First-principles data

CsPbO(CO$_{3}$) (Cm) / DFT (r2SCAN) / unit cell volume: 525.3 Å³ / number of atoms in the cell: 28
CdPb3S2Se2 (I4/mmm) / DFT (r2SCAN) / unit cell volume (16 atoms): 424.9 Å³
KNaH$_{2}$ (R$\bar{3}$m) / DFT (r2SCAN) / unit cell volume (hexagonal axes, 12 atoms): 214.0 Å³
PdSi$_{6}$ (R$\bar{3}$m) / DFT (r2SCAN) / volume of the unit cell (hexagonal axes, 21 atoms): 386.8 Å³
HgZnS$_{2}$ (R3m) / DFT (PBEsol) / volume of the unit cell (hexagonal axes, 12 atoms): 266.5 Å³
PtAu (P4/nmm) / DFT (r2SCAN) / unit cell volume (Z = 2): 65.44 Å³ / volume per atom: 16.36 Å³
In$_{4}$Sb$_{3}$N (P$\bar{4}$3m) / SevenNet-l3i5 (machine-learned potential) / unit cell volume (8 atoms): 246.8 Å³
Fe14CoGe (Cmmm) / DFT (r2SCAN) / volume of the unit cell (Z = 2): 377.3 Å³